DFT results

SnNi2MnS6 [Cm, No. 8] | rev-vdW-DF2 | unit cell volume (Z = 2): 339.6 Å³
rock-salt rubidium fluoride | optB88-vdW | unit cell volume: 178.9 Å³ | number of atoms in the cell: 8 | volume per atom: 22.36 Å³
Fe11Co5 [P4/mmm] | r²SCAN | unit cell volume (16 atoms): 183.0 Å³ | volume per atom: 11.44 Å³
PdPtNi4Mn2 [Pmmm, No. 47] | MACE-MPA-0 (machine-learned potential) | unit cell volume: 102.7 Å³ | number of atoms in the cell: 8
ZnHg2CdSTe3 [Amm2, No. 38] | PET-OMat-S (machine-learned potential) | unit cell volume (16 atoms): 517.2 Å³
Co11Ho3B4 [P6/mmm, No. 191] | r²SCAN | unit cell volume (18 atoms): 210.1 Å³
PtWNb2 [Immm, No. 71] | GGA-PBEsol | unit cell volume (Z = 2): 131.8 Å³
SnGe4Si [P3m1] | GFN1-xTB (tight binding) | unit cell volume (Z = 1): 150.7 Å³ | volume per atom: 25.12 Å³